First-principles data

monoclinic AgUOsO₆ (P2₁) | r2SCAN+U | D_calc 8.48 g/cm3 | decomposition energy (negative if stable) 58 meV per atom
rhombohedral BIBO (BiB₃O₆) (R3) | r²SCAN | D_calc 6.55 g/cm3 | decomposition energy (negative if stable) 81 meV per atom | cohesive energy (E_coh) 6.02 eV per atom; vs experimental value: BiB3O6 (C2): density 4.9 g/cm³
hexagonal BaPdSb (P6̄m2) | r²SCAN | D_calc 6.70 g/cm3 | decomposition energy (negative if stable) -33 meV per atom | cohesive energy (E_coh) 3.93 eV per atom | total density of states (TDOS) at E_F 0.54 per eV per atom
hexagonal YCo₃Ga₂ (P6/mmm) | r²SCAN | D_calc 7.57 g/cm3 | decomposition energy (negative if stable) 76 meV per atom | cohesive energy (E_coh) 4.31 eV per atom | total density of states (TDOS) at E_F 0.56 per eV per atom
NaLiO2 (P63/mmc) | r²SCAN | D_calc 2.56 g/cm3 | decomposition energy (negative if stable) -28 meV per atom | cohesive energy (E_coh) 3.48 eV per atom
trigonal Li₄Co₃CrO₈ (P3̄m1) | r2SCAN+U | D_calc 4.86 g/cm3 | decomposition energy (negative if stable) 32 meV per atom
monoclinic cobalt(II) orthovanadate (Co₃V₂O₈) (C2/m) | r2SCAN+U | D_calc 4.74 g/cm3; vs experimental value: Co3V2O8 (Cmce): density 4500 kg/m³, or 4.5 g/cm³
ZrPd2Zn (Fm-3m) | r²SCAN | D_calc 9.40 g/cm3 | decomposition energy (negative if stable) 35 meV per atom | cohesive energy (E_coh) 4.50 eV per atom | total density of states (TDOS) at E_F 0.57 per eV per atom
hafnium indium carbide MAX phase (P6₃/mmc) | r²SCAN | D_calc 11.42 g/cm3 | decomposition energy (negative if stable) -36 meV per atom | cohesive energy (E_coh) 6.50 eV per atom | total density of states (TDOS) at E_F 0.23 per eV per atom; vs experimental value: density 11.57 g/cm³ (theoretical density from lattice parameters)
monoclinic Lu(TeO₃)F (P2₁/m) | r²SCAN | D_calc 6.08 g/cm3 | decomposition energy (negative if stable) 18 meV per atom | cohesive energy (E_coh) 5.29 eV per atom
LiPO3 (Pna21) | r2SCAN+rVV10 | D_calc 2.12 g/cm3 | cohesive energy (E_coh) 5.20 eV per atom; vs experimental value: LiPO3 (monoclinic, P2/c): density 2.461 g/cm³
orthorhombic Gd₂Be₂O₄Te (C222) | PBE | D_calc 6.82 g/cm3 | decomposition energy (negative if stable) 234 meV per atom | cohesive energy (E_coh) 5.91 eV per atom
rhombohedral LuFeO₃ (R3c) | r²SCAN | D_calc 8.05 g/cm3 | decomposition energy (negative if stable) 41 meV per atom | cohesive energy (E_coh) 6.24 eV per atom; vs experimental value: LuFeO3 (Pnma): density 8.46 g/cm³ (single crystal, X-ray density, X-ray diffraction)
tetragonal Na3SbS4 (P-421c) | r²SCAN | D_calc 2.84 g/cm3 | decomposition energy (negative if stable) -15 meV per atom | cohesive energy (E_coh) 3.14 eV per atom
tetragonal Ba₃FeIrO₇ (I4mm) | r²SCAN | D_calc 7.49 g/cm3 | cohesive energy (E_coh) 5.31 eV per atom | total density of states (TDOS) at E_F 0.274 per eV per atom
tetragonal HfRe₂B₂C (P4/mmm) | r²SCAN | D_calc 13.61 g/cm3 | decomposition energy (negative if stable) 575 meV per atom | cohesive energy (E_coh) 6.94 eV per atom | total density of states (TDOS) at E_F 0.34 per eV per atom
tetragonal BaIr₂As₂ (I4/mmm) | PBE | D_calc 10.23 g/cm3 | decomposition energy (negative if stable) -31 meV per atom | cohesive energy (E_coh) 5.14 eV per atom | total density of states (TDOS) at E_F 0.58 per eV per atom
tetragonal GdIr₂Si₂ (P4/nmm) | r²SCAN | D_calc 11.87 g/cm3 | decomposition energy (negative if stable) 33 meV per atom | cohesive energy (E_coh) 6.64 eV per atom | total density of states (TDOS) at E_F 0.41 per eV per atom
tetragonal SrHgBiSb (I4/mmm) | r2SCAN+rVV10 | D_calc 8.63 g/cm3 | decomposition energy (negative if stable) 43 meV per atom | cohesive energy (E_coh) 2.57 eV per atom | total density of states (TDOS) at E_F 0.26 per eV per atom
rhombohedral ScGaO₃ (R3c) | PBE | D_calc 4.93 g/cm3 | decomposition energy (negative if stable) 62 meV per atom | cohesive energy (E_coh) 5.85 eV per atom
orthorhombic CuNb₂S₄ (Pnnm) | r2SCAN+rVV10 | D_calc 5.29 g/cm3 | decomposition energy (negative if stable) 3 meV per atom | cohesive energy (E_coh) 5.39 eV per atom | total density of states (TDOS) at E_F 0.45 per eV per atom
trigonal MnGe₅As₂ (P3m1) | r²SCAN | D_calc 5.11 g/cm3 | decomposition energy (negative if stable) 93 meV per atom | cohesive energy (E_coh) 3.58 eV per atom | total density of states (TDOS) at E_F 0.16 per eV per atom
orthorhombic POCl₃ (Pnma) | r2SCAN+D4 | D_calc 2.11 g/cm3 | decomposition energy (negative if stable) -82 meV per atom
orthorhombic C₃SeCl (Pma2) | r2SCAN+D4 | D_calc 2.86 g/cm3 | decomposition energy (negative if stable) 380 meV per atom